Computed values

At the r2SCAN meta-GGA level, Lu$_{2}$Rh$_{3}$Cd [P$\bar{3}$m1, No. 164] shows a reflectivity for light of wavelength 450 nm of 42 %, a reflectivity for light of wavelength 550 nm of 52 %, a reflectivity for light of wavelength 633 nm of 56 % and a reflectivity for light of wavelength 650 nm of 57 %.
At the r2SCAN meta-GGA level, Li$_{2}$Tm$_{3}$Ge$_{3}$ [Cmcm, No. 63] (remark: metallic, and in good metals electrons carry most of the heat) shows a bulk modulus divided by modulus of rigidity of 1.31, a longitudinal speed of sound of 4.18 km s⁻¹, a transverse elastic wave velocity v$_{t}$ of 2.57 km s⁻¹, an average speed of sound of 2.84 km s⁻¹, a Debye temperature (Θ$_{D}$) of 311 K and a theoretical minimum κ$_{L}$ of 0.70 W m⁻¹ K⁻¹.
According to r2SCAN+rVV10 and r2SCAN, Rb$_{4}$In$_{2}$S$_{5}$ [P$\bar{1}$, No. 2] has a wavenumber of the most intense infrared band of 338 cm⁻¹, an intensity of the strongest infrared line of 389 km/mol, a sum of IR intensities of 2260 km/mol and a frequency of the highest polar LO mode of 367 cm⁻¹.
At the HSE06 hybrid DFT level, MgYNO [Pmc2$_{1}$, No. 26] (fixed MgLaNO cell) shows a mean nearest-neighbour (NN) spacing of 2.163 Å and a ⟨d⟩ from the Y site to its 4 NNs of 2.284 Å.
According to GGA-PBEsol, Al$_{2}$AsSb [P3m1, No. 156] ((0001) plane strained biaxially by -0.5%) has an E$_{strain}$ of 0.560 meV atom⁻¹ and an avg. in-plane stress (+ = tension) of -0.681 GPa.
At the r2SCAN+U+rVV10 level, BSCCO-2212 (Sr$_{2}$CaBi$_{2}$Cu$_{2}$O$_{8}$) [Ccc2, No. 37] shows a largest on-site spin moment (sphere-integrated) of 0.56 μ_B, a mean spin splitting ⟨ΔE$_{s}$⟩ of the filled bands (topmost 1 eV) of 0.001 eV, an average spin splitting within 1 eV above the conduction band minimum of 0.002 eV and an energy of the lowest competing magnetic order relative to the lowest altermagnetic order of 0.0 meV per magnetic atom.
According to r2SCAN meta-GGA, FeCo2Al8 [Immm] (remark: not the ground state; doubtful: it includes the strain energy of another functional's geometry) has a ΔE$_{f}$ of -0.30 eV/atom.
According to r2SCAN+rVV10, HfFe$_{3}$Ag$_{2}$As$_{4}$ [Pm, No. 6] has a site magnetic moment (max.) of 2.89 μ_B, a saturation magnetic polarisation J$_{s}$ of 0.00 T, an abs(P(E$_{F}$)) of 1 % and a ferromagnetic stabilization energy relative to the lowest competing magnetic order of -49 meV per magnetic atom.
According to HSE06 + SOC, hole-type charge carriers in BiRe$_{2}$O$_{6}$ [C2/c, No. 15] has a 900 K Seebeck coefficient when doped to 1e+18 carriers per cubic centimeter of -8 μV/K, a 900 K Seebeck coefficient when doped to 1e+19 carriers per cubic centimeter of -8 μV/K, a 900 K Seebeck coefficient when doped to 1e+20 carriers per cubic centimeter of -8 μV/K and a 900 K Seebeck coefficient when doped to 1e+21 carriers per cubic centimeter of -10 μV/K.
At the HSE06 hybrid DFT level, Be$_{2}$ZnAs$_{2}$ [P3m1, No. 156] shows a calculated energy gap of 0.00 eV.
At the r2SCAN+rVV10 level, CaPaTaS6 [P-31c] shows an electron DOS effective mass of 13 m_e, an effective density of states for electrons at T = 300 K of 1.2e+21 cm⁻³, an energy of the next conduction band above the lowest one of 0.00 eV, an effective hole mass of 2.2 m_e, a density-of-states mass m$_{d}$* for holes of 6.7 m_e and a 300 K effective density of valence-band states N$_{V}$ of 4.3e+20 cm⁻³.
According to HSE06 hybrid DFT, Bi$_{2}$Sn$_{3}$Se$_{6}$ [R$\bar{3}$m, No. 166] has a calculated minimum direct energy gap of 0.43 eV.
According to r2SCAN with HSE06 band edges, V$_{\mathrm{N}}$ in GaAl$_{7}$N$_{8}$ [Cm, No. 8] (Wyckoff position 4b at (0.15, 0.25, 0.17)) has a number of unpaired electrons (q = +3) of 0.00, a number of unpaired electrons (q = +2) of 1, a number of unpaired electrons (q = +1) of 0.00, a number of unpaired electrons (q = 0) of 1, a number of unpaired electrons (q = -1) of 0.00 and a number of unpaired electrons (q = -2) of 1.
According to r2SCAN+rVV10, a self-trapped hole in TlLuTe2 [R-3m] (remark: no self-trapped carrier was found) has an energy gain upon self-trapping of 0.00 eV.
At the r2SCAN+rVV10 level, trigonal SnSe$_{2}$(0001)/rock-salt CdO(100) shows a work of separation (WoS) of 0.515 J/m2, a shortest interfacial contact distance of 2.91 Å and an interfacial dipole of 0.488 eV.
According to r2SCAN with HSE06 band edges, crystalline Mo$_{3}$NbN$_{4}$ on top of amorphous ZrO$_{2}$, interfacial oxygen 4.5 nm⁻² (remark: a learned potential made the glass; doubtful) has a hole barrier height of 3.31 eV.